According to hybrid DFT (HSE06), O on C's site next to S on C's site in 4H-SiC (space group P63mc) (remark: O_C–S_C(+4) may not be converged; shallow levels aren't counted) has a maximum stable charge of 4 e.
At the hybrid DFT (HSE06) level, a Ca_{Zr}-Cl_{O} pair in baddeleyite (zirconia) (remark: the host may rearrange around Ca_Zr–Cl_O(+3); Ca_Zr–Cl_O(+3) may not be converged; shallow levels aren't counted) shows a maximum stable charge of 3 e.